## amorphous (Bi2O3)0.282(HfO2)0.359(TeO2)0.359
r²SCAN with HSE06's shift results
remark: a learned potential made the glass
calculated Tauc optical gap: 3.50 eV
RI at 633 nm: 2.245

## amorphous (Ta2O5)0.455(Bi2O3)0.236(Al2O3)0.127(WO3)0.182
r²SCAN with HSE06's shift results
remark: a learned potential made the glass
calculated Tauc optical gap: 4.226 eV
RI at 633 nm: 2.069